Ni2RuSe4 [P-1] was studied in r2SCAN, where its plasma energy equals 2.61 eV, its rms Fermi velocity ⟨v_F²⟩^(1/2) equals 2.83 ×10⁵ m/s, its resistivity–mean free path product (ρλ) equals 22.5 ×10⁻¹⁶ Ω m², its minimum plasma energy ħω_p equals 2.30 eV, its maximum plasma energy ħω_p equals 2.98 eV and its ρ0λ along the best axis equals 18.0 ×10⁻¹⁶ Ω m².
Al₂CuSe₄ [P4̄2m] was studied in r2SCAN, where its plasma energy equals 2.52 eV, its rms Fermi velocity ⟨v_F²⟩^(1/2) equals 3.06 ×10⁵ m/s, its resistivity–mean free path product (ρλ) equals 25.2 ×10⁻¹⁶ Ω m², its minimum plasma energy ħω_p equals 1.23 eV, its maximum plasma energy ħω_p equals 2.96 eV and its ρ0λ along the best axis equals 19.4 ×10⁻¹⁶ Ω m².
CrCs₂CuSe₄ [Fddd] was studied in r²SCAN+rVV10, where its plasma energy equals 1.06 eV, its rms Fermi velocity ⟨v_F²⟩^(1/2) equals 1.54 ×10⁵ m/s, its resistivity–mean free path product (ρλ) equals 83.1 ×10⁻¹⁶ Ω m², its minimum plasma energy ħω_p equals 0.42 eV, its maximum plasma energy ħω_p equals 1.68 eV and its ρ0λ along the best axis equals 38.2 ×10⁻¹⁶ Ω m².
Rh₂Te₆V [C2/m] was studied in r²SCAN+rVV10, where its plasma energy equals 1.58 eV, its rms Fermi velocity ⟨v_F²⟩^(1/2) equals 2.50 ×10⁵ m/s, its resistivity–mean free path product (ρλ) equals 55.5 ×10⁻¹⁶ Ω m², its minimum plasma energy ħω_p equals 1.43 eV, its maximum plasma energy ħω_p equals 1.72 eV and its ρ0λ along the best axis equals 52.2 ×10⁻¹⁶ Ω m².
AgAu₄Pt₂ [P1] was studied in r2SCAN, where its plasma energy equals 4.69 eV, its rms Fermi velocity ⟨v_F²⟩^(1/2) equals 6.52 ×10⁵ m/s, its resistivity–mean free path product (ρλ) equals 15.9 ×10⁻¹⁶ Ω m², its minimum plasma energy ħω_p equals 4.02 eV, its maximum plasma energy ħω_p equals 5.17 eV and its ρ0λ along the best axis equals 13.7 ×10⁻¹⁶ Ω m².